First-principles data

At the hybrid DFT (HSE06) level, a pair made of an aluminum substitutional and a phosphorus substitutional in diamond cubic elemental silicon shows a complex binding energy (Al_Si (q = -1) + P_Si (q = +1) -> (Al_Si-P_Si) (q = 0), > 0 is attractive) of 0.88 eV.

At the hybrid DFT (HSE06) level, F on O's site next to interstitial F in bixbyite In2O3 (Ia-3) (remark: F_i(+1) can rearrange into a lower defect; F_i can rearrange into a lower defect) shows a complex binding energy (Fermi level at the host's own trapped hole's level, > 0 is attractive) of 0.07 eV.

According to hybrid DFT (HSE06), a pair made of fluorine incorporated on the oxygen sublattice and titanium incorporated on the hafnium sublattice in polar orthorhombic hafnium(IV) oxide (Pca2_1, no. 29) (remark: the host may rearrange around Ti_Hf(+2)) has a complex binding energy (Fermi level at the host's own trapped hole's level, > 0 is attractive) of 0.05 eV.

According to hybrid DFT (HSE06), F on O's site next to interstitial F in α-quartz SiO2 (P3221) (remark: F_i can rearrange into a lower defect) has a complex binding energy (F_O (q = +1) + F_i (q = -1) -> (F_O-F_i) (q = 0), > 0 is attractive) of 3.17 eV and a complex binding energy (F_O (q = -1) + F_i (q = -1) -> (F_O-F_i) (q = -2), > 0 is attractive) of -0.61 eV.

According to hybrid DFT (HSE06), a pair made of lithium incorporated on the gallium sublattice and beryllium at an interstitial site in wurtzite gallium mononitride (remark: Li_Ga–Be_i(0) can rearrange into a lower defect; Li_Ga–Be_i(0) is lower with its parts further apart; Li_Ga–Be_i can rearrange into a lower defect) has a complex binding energy (EF = Ev + Eg/2, > 0 is attractive) of 3.74 eV, a complex binding energy (n-type limit, EF = Ec, > 0 is attractive) of 3.74 eV and a complex binding energy (neutral pair from neutral constituents, > 0 is attractive) of 8.38 eV.

According to hybrid DFT (HSE06), a pair made of tungsten incorporated on the indium sublattice and hydrogen at an interstitial site in indium gallium zinc oxide (P2/m, no. 10) (alloy with ordered site occupancy) (remark: W_In–H_i(+4) may not be converged; W_In(+3) may not be converged) has a complex binding energy (p-type limit, EF = Ev, > 0 is attractive) of -0.66 eV and a complex binding energy (EF = Ev + Eg/2, > 0 is attractive) of -0.66 eV.

At the hybrid DFT (HSE06) level, a pair made of scandium incorporated on the magnesium sublattice and the magnesium vacancy in rock-salt magnesium monoxide shows a complex binding energy (Sc_Mg (q = +1) + V_Mg (q = +1) -> (Sc_Mg-V_Mg) (q = +2), > 0 is attractive) of 0.07 eV, a complex binding energy (Sc_Mg (q = +1) + V_Mg (q = 0) -> (Sc_Mg-V_Mg) (q = +1), > 0 is attractive) of 0.36 eV, a complex binding energy (Sc_Mg (q = +1) + V_Mg (q = -1) -> (Sc_Mg-V_Mg) (q = 0), > 0 is attractive) of 0.73 eV and a complex binding energy (Sc_Mg (q = +1) + V_Mg (q = -2) -> (Sc_Mg-V_Mg) (q = -1), > 0 is attractive) of 1.05 eV.

At the hybrid DFT (HSE06) level, Al on Zr's site next to Al on Zr's site in HfZrO4 (Pc) (an ordered alloy) shows a complex binding energy (Al_Zr (q = -1) + Al_Zr (q = -1) -> (Al_Zr-Al_Zr) (q = -2), > 0 is attractive) of 0.15 eV.

According to DFT (r2SCAN), Ca on Zr's site next to Sr on Zr's site in monoclinic ZrO2 (P21/c) (remark: the host may rearrange around Ca_Zr–Sr_Zr(-2); the host may rearrange around Sr_Zr(0)) has a complex binding energy (Ca_Zr (q = -2) + Sr_Zr (q = 0) -> (Ca_Zr-Sr_Zr) (q = -2), > 0 is attractive) of 0.99 eV.

According to PBE0, a pair made of antisite oxygen on the nitrogen sublattice and the silicon vacancy in disilicon dinitride oxide (Cmc2_1, no. 36) (remark: O_N–v_Si(-3) may not be converged; O_N–v_Si can rearrange into a lower defect; v_Si(-4) may not be converged; v_Si can rearrange into a lower defect) has a complex binding energy (O_N (q = +1) + V_Si (q = -4) -> (O_N-V_Si) (q = -3), > 0 is attractive) of 5.53 eV.

At the PBE0 level, a pair made of carbon incorporated on the aluminum sublattice and titanium incorporated on the aluminum sublattice in α-aluminum(III) oxide (R-3c, no. 167) (remark: C_Al–Ti_Al(-1) has rearranged away from the named sites) shows a complex binding energy (C_Al (q = -1) + Ti_Al (q = 0) -> (C_Al-Ti_Al) (q = -1), > 0 is attractive) of 1.25 eV.

According to hybrid DFT (HSE06), a pair made of boron incorporated on the aluminum sublattice and oxygen incorporated on the nitrogen sublattice in wurtzite aluminium nitride has a complex binding energy (B_Al (q = 0) + O_N (q = +1) -> (B_Al-O_N) (q = +1), > 0 is attractive) of 0.85 eV, a complex binding energy (B_Al (q = 0) + O_N (q = 0) -> (B_Al-O_N) (q = 0), > 0 is attractive) of 1.41 eV and a complex binding energy (B_Al (q = 0) + O_N (q = -1) -> (B_Al-O_N) (q = -1), > 0 is attractive) of 1.32 eV.